Computed values

Compound & Theory & Remark & Result \\
\hline
a-HfO2-Ta2O5-Y2O3-SiO2 (11.2 mol% Ta2O5, 7.1 mol% Y2O3 and 7.1 mol% SiO2, balance HfO2) & r²SCAN+rVV10 & a learned potential made the glass & ρ 8.31 g/cm³ \\
a-Hf0.9Al0.05La0.05O0.78N0.78 & r²SCAN+rVV10 & a learned potential made the glass & ρ 9.605 g/cm³; Young's modulus of elasticity 168 GPa; mean cation coordination number 5.77; average distance between bonded atoms 2.145 angstrom; formation energy -2.69 eV atom⁻¹ \\